First-principles data

Compound  Symmetry  Case  Functional  Remark  Result
Sb2Te (0001) [P-3m1]/La2O2Te (102) [I4/mmm] interface  -  -  r2SCAN+rVV10  this method failed a lab check: work of separation  ideal work of separation 0.42 J/m2
monoclinic C9H4FeN2O4  P21/c  -  r2SCAN+rVV10  -  Fe 3d electron count per atom (filled states) 6.2; barycentre of the filled part of the Fe 3d band referenced to the valence band edge E_v -3.05 eV; C 2p electron count per atom (filled states) 2.2; barycentre of the filled part of the C 2p band referenced to the valence band edge E_v -6.85 eV; O 2p electron count per atom (filled states) 4.7; barycentre of the filled part of the O 2p band referenced to the valence band edge E_v -5.77 eV
cubic Pr4Bi3  I-43d  -  r2SCAN+rVV10  -  Pr 5d electron count per atom (filled states) 2.2; praseodymium 5d band centre (filled states only, Fermi level at zero) -2.05 eV; Bi 6s electron count per atom (filled states) 1.6; bismuth 6s band centre (filled states only, Fermi level at zero) -11.08 eV; Bi 6p electron count per atom (filled states) 3.7; bismuth 6p band centre (filled states only, Fermi level at zero) -2.63 eV
SrZrO3 (110) [Pm-3m]/Ge (110) [Fd-3m] interface, coincidence cell 2  -  -  r2SCAN+rVV10  -  ideal work of separation 1.41 J/m2; shortest interatomic distance across the interface 1.90 Å; potential step due to the interface dipole -1.45 eV
orthorhombic ordered In0.8Al0.2Sb0.8As0.2  Imm2  -  SevenNet-l3i5 (machine-learned potential)  -  B_0 41 GPa
orthorhombic CsRbMgH4  Cmcm  -  DFT-PBEsol  without LO-TO splitting  highest Γ-point phonon frequency 1172 cm-1
FeSi-type ruthenium monosilicide  -  Co substitutional on Si, substituted fraction x = 1/16  PBEsol+DMFT  -  maximum long-time d-shell magnetic moment in the paramagnetic phase 1.131 Bohr magnetons; maximum equal-time d-shell moment 1.741 Bohr magnetons
orthorhombic Sc3RhAg  Cmcm  -  DFT-r2SCAN  -  DOS at the Fermi level 0.60 per eV per atom